Computed values

When Ti₃MoAl₂ (#65) is calculated with SevenNet-l3i5 (machine-learned potential), the unit cell volume (Z = 2) is 193.6 Å³ and the volume per atom is 16.14 Å³. We ran PET-OMat-S+D3(BJ) (machine-learned potential) on ZrSi₃O₈ (#47) and found that its unit cell volume is 111.1 Å³ and its number of atoms in the cell is 12. We ran PET-OMat-S (machine-learned potential) on Ir₃Cu₃Al₂ (#166) and found that its conventional cell volume (hexagonal axes) is 332.8 Å³, its number of formula units Z is 3 and its volume per atom is 13.87 Å³. When ZrTi₆Bi₆ (#191) is calculated with r2SCAN, the unit cell volume (Z = 1) is 280.9 Å³. We ran WC on Zr₄N (#221) and found that its volume of the unit cell is 92.22 Å³ and its number of atoms in the cell is 5. When PbTe (P63/mmc) is calculated with PBEsol, the unit cell volume (Z = 2) is 135.8 Å³. When ScAuTe₂ (#166) is calculated with r2SCAN, the unit cell volume (hexagonal axes, Z = 3) is 393.1 Å³ and the volume per atom is 32.75 Å³. We ran optPBE-vdW on Au₂ZnGeTe₄ (#82) and found that its conventional cell volume (16 atoms) is 503.1 Å³. When KAgRbIrH₆ (#216) is calculated with MS1, the unit cell volume (40 atoms) is 564.5 Å³. When ErPt₂ Laves phase is calculated with PBEsol, the cell volume (24 atoms) is 431.0 Å³. We ran r²SCAN+U+rVV10 on K2Co(C2O4)2·6H2O (P21/c) and found that its unit cell volume is 658.0 Å³ and its number of atoms in the cell is 66. We ran r2SCAN on Zr₂Ru₆B (#225) and found that its volume of the conventional unit cell (Z = 4) is 516.6 Å³. We ran r2SCAN on DyVO₄ (#141) and found that its unit cell volume (Z = 4) is 318.0 Å³ and its volume per atom is 13.25 Å³. We ran r2SCAN on Ta₃WH₄ (#10) and found that its unit cell volume (Z = 1) is 79.52 Å³ and its volume per atom is 9.940 Å³. We ran HSEsol on AlSi4C4N (P3m1) and found that its unit-cell volume (10 atoms) is 102.1 Å³ and its volume per atom is 10.21 Å³. We ran PET-OMat-S (machine-learned potential) on IrNi3Pt6Al2 (P3m1) and found that its conventional cell volume (12 atoms) is 172.2 Å³.